DFT results

Task: estimate the GFN1-xTB (tight binding) result for Al2Ga2PAs2Sb in P2.
Answer: conventional cell volume 188.3 Å³ and number of atoms in the cell 8

Task: estimate the r2SCAN meta-GGA result for Be2Ge3O8 in Pmn21.
Answer: conventional cell volume (26 atoms) 229.1 Å³

Task: estimate the r2SCAN meta-GGA result for Ti5Nb in P6/mmm.
Answer: conventional cell volume (Z = 1) 103.6 Å³ and volume per atom 17.26 Å³

Task: estimate the PET-OMAD-S (machine-learned potential) result for Ga5As2Sb3 in R3m.
Answer: conventional cell volume (hexagonal axes) 784.8 Å³, number of formula units Z 3 and volume per atom 26.16 Å³

Task: estimate the DFT (PBE) result for double perovskite LiLa2TaO6.
Answer: conventional cell volume 265.2 Å³ and number of formula units Z 2

Task: estimate the optPBE-vdW result for Sc3RuCoAl4 in P-6.
Answer: conventional cell volume 154.0 Å³ and number of atoms in the cell 9

Q: What does r2SCAN meta-GGA give for CaCN2 in P3121?
A: The conventional cell volume is 169.9 Å³ and the number of formula units Z is 3.

Q: What does r2SCAN+D3(BJ) give for ilmenite-type NaNbO3?
A: The conventional cell volume (hexagonal axes) is 377.7 Å³ and the number of formula units Z is 6.